Calculations on orthorhombic Fe4Ac3BaO12 [No. 38] with r2SCAN+U yield a Fe spin moment magnitude (with SOC) of 3.81 Bohr magnetons.
With r2SCAN+U, we obtain for orthorhombic IrRh2FeO8 [No. 65] a Fe spin moment magnitude (with SOC) of 3.90 Bohr magnetons and a Rh spin moment magnitude (with SOC) of 0.29 Bohr magnetons.
With r2SCAN+U, we obtain for trigonal CrPtNiO6 [No. 163] a Ni spin moment magnitude (with SOC) of 1.76 Bohr magnetons, a Pt spin moment magnitude (with SOC) of 0.28 Bohr magnetons, a Cr spin moment magnitude (with SOC) of 1.75 Bohr magnetons, an O spin moment magnitude (with SOC) of 0.29 Bohr magnetons and a net μ_spin (SOC) of 1.89 μB per formula unit.
With r²SCAN, we obtain for NiPt6Zn5 [Immm] a Ni spin moment magnitude (with SOC) of 0.90 Bohr magnetons.
With r2SCAN+rVV10, we obtain for K2PuBr4Cl2 [C2/m] a Pu spin moment magnitude (with SOC) of 3.70 Bohr magnetons and a net μ_spin (SOC) of 3.86 μB per formula unit.
With r2SCAN+U, we obtain for orthorhombic tungsten pentoxide [No. 65] a W spin moment magnitude (with SOC) of 0.49 Bohr magnetons and a net μ_spin (SOC) of 1.91 μB per formula unit.
Calculations on cubic RuCoMnTa [No. 216] with r²SCAN yield a Ta spin moment magnitude (with SOC) of 0.16 Bohr magnetons, a Mn spin moment magnitude (with SOC) of 3.71 Bohr magnetons, a Co spin moment magnitude (with SOC) of 1.34 Bohr magnetons, a Ru spin moment magnitude (with SOC) of 0.36 Bohr magnetons and a net μ_spin (SOC) of 4.99 μB per formula unit.
With r2SCAN+U, we obtain for triclinic FeMg2TeO6 [No. 1] a Fe spin moment magnitude (with SOC) of 3.40 Bohr magnetons.